hybrid DFT (HSE06) run on alpha-quartz GeO2 finished: volume of the unit cell = 126.7 Å³, number of atoms in the cell = 9, volume per atom = 14.08 Å³
DFT-PBEsol run on GeSi13 (space group R3) finished: volume of the conventional unit cell (hexagonal axes) = 849.0 Å³, number of atoms in the cell = 42
DFT (r2SCAN) run on Lu2 S1 Se2 (space group Imm2, No. 44) finished: volume of the unit cell = 265.2 Å³, number of atoms in the cell = 10, volume per atom = 26.52 Å³
r2SCAN+D3(BJ) run on Au2 Mo1 (space group Immm, No. 71) finished: unit cell volume = 97.94 Å³, number of atoms in the cell = 6
rev-vdW-DF2 run on Ag1 Bi1 Cu1 F8 (space group Cm, No. 8) finished: conventional cell volume (22 atoms) = 327.2 Å³
r2SCAN+D3(BJ) run on Cu3 Ir1 Pt2 (space group P4/mmm, No. 123) finished: unit cell volume = 78.57 Å³, number of atoms in the cell = 6
DFT (r2SCAN) run on ZrPdB (space group Cmcm) finished: volume of the conventional unit cell (Z = 52) = 2129 Å³
r2SCAN+rVV10 run on CsBeAuS2 (space group Cmme) finished: unit-cell volume (20 atoms) = 473.0 Å³
DFT (r2SCAN) run on N4 Si1 Zr2 (space group Pnma, No. 62) finished: conventional cell volume (28 atoms) = 342.7 Å³
DFT (r2SCAN) run on Ca2 P3 Pd6 (space group P-62m, No. 189) finished: volume of the conventional unit cell (Z = 1) = 189.2 Å³
r2SCAN+U run on Fe1 O7 Os1 Sr3 (space group I4mm, No. 107) finished: volume of the conventional unit cell (24 atoms) = 319.2 Å³
DFT (LDA) run on In2 Ni1 (space group I4/mcm, No. 140) finished: unit cell volume (12 atoms) = 210.3 Å³
DFT (r2SCAN) run on As8 Hf1 Zr5 (space group I-4, No. 82) finished: unit cell volume = 542.4 Å³, number of atoms in the cell = 28
r2SCAN+rVV10 run on K6 S9 Ti2 (space group P2, No. 3) finished: unit cell volume (17 atoms) = 449.0 Å³, volume per atom = 26.41 Å³
DFT (r2SCAN) run on Ca2 Ga1 Pd4 Sb3 (space group P-4m2, No. 115) finished: cell volume V (Z = 1) = 214.3 Å³, volume per atom = 21.43 Å³
DFT-PBEsol run on Hf3 In1 Ir6 Mg2 (space group Immm, No. 71) finished: unit cell volume (24 atoms) = 386.8 Å³, volume per atom = 16.12 Å³